L10 NiFe (P4/mmm)
functional: DFT (PBEsol)
density of states within about 0.4 eV of the Fermi level: 0.833 states/eV per atom
spin polarisation near the Fermi level: -20.68 %
largest spin moment on one atom: 2.564 μB
experiment: Fe0.5Ni0.5 (alloy, Fm-3m): ordered moment = 2.54 μB (single crystal, for Fe, 300 K, disordered, neutron scattering)

tetragonal Ag2PbSe4Zn (I-4)
functional: PET-OMAD-S (machine-learned potential)
lowest optical phonon at the zone centre (negative if imaginary): 35.81 cm⁻¹
mean lattice thermal conductivity at 300 K: 1.308 W/(m K)
lattice thermal conductivity across the c axis at 300 K: 1.333 W/(m K)
lattice thermal conductivity along the c axis at 300 K: 1.258 W/(m K)
mean lattice thermal conductivity at 300 K with a single isotope of each element: 1.311 W/(m K)

cubic MgSe4Y2 (Fd-3m), Mg_i center
functional: hybrid DFT (HSE06)
remark: further charges may be stable
transition level above valence band (+2/+1): 2.03 eV
transition level below conduction band (+2/+1): 0.14 eV
transition level above valence band (+1/0): 2.13 eV
transition level below conduction band (+1/0): 0.04 eV

VSe2/single-layer SnO junction
functional: r²SCAN+rVV10
unrelaxed work of separation: 0.239 J/m²
spacing: 3.61 Å
work function of the contact: 5.21 eV
change of vacuum level on adding the sheet: -0.324 eV